| Formula | Symmetry | System | Functional | c-axis κl at T = 300 K obtained by solving the BTE at the HSE06 level [W/(m K)] |
|---|---|---|---|---|
| orthorhombic PtPdS2 | Pmmm, #47 | temperature: 300 | HSE06 | 51.65 |
| hexagonal Be4TeO7 | P6_3mc, #186 | temperature: 300 | HSE06 | 52.17 |